(001)-oriented ZrTaN surface (space group P4/nmm, No. 129) | r2SCAN meta-GGA (remark: on (001), O next to Zr, H to N) | r²SCAN co-adsorption energy of adjacent H2O fragments: -0.88 eV